DFT results

Tb$_{3}$CuAl$_{3}$Ge$_{2}$ (space group P$\bar{6}$2m)
functional: r2SCAN meta-GGA
first-neighbor distance r(Cu–Al): 2.64 Å
first-neighbor distance r(Al–Ge): 2.76 Å
first-neighbor distance r(Tb–Cu): 2.81 Å

CeIn3 (space group Pm-3m)
functional: r2SCAN meta-GGA
first-neighbor distance r(Ce–In): 3.32 Å